| Compound | Space group | Theory | Hole mass (in the ab plane) [m_e] | Hole mass (along c) [m_e] |
|---|---|---|---|---|
| Na4U3RuN8 | No. 166 | r²SCAN | 1.2 | 2.2 |